Calculated properties

Cu3VSe2S2 in Cmm2, No. 35, valence-band holes
functional: r2SCAN with spin–orbit coupling
remark: The undoped crystal's own electrons and holes change the coefficient by 10 μV/K or more up to 10¹⁸ per cm³ at 900 K, and the second set's often at heavier doping and lower temperature too. Those values hang on the gap, and on giving electrons and holes the same relaxation time. r2SCAN usually makes a gap too narrow. HSE06 gives these bands a gap of 1.77 eV
thermoelectric power (TEP) at 600 K with doping of 1e+18 per cubic centimetre: 669 μV/K
thermoelectric power (TEP) at 600 K with doping of 1e+19 per cubic centimetre: 472 μV/K
thermoelectric power (TEP) at 600 K with doping of 1e+20 per cubic centimetre: 282 μV/K
thermoelectric power (TEP) at 600 K with doping of 1e+21 per cubic centimetre: 120 μV/K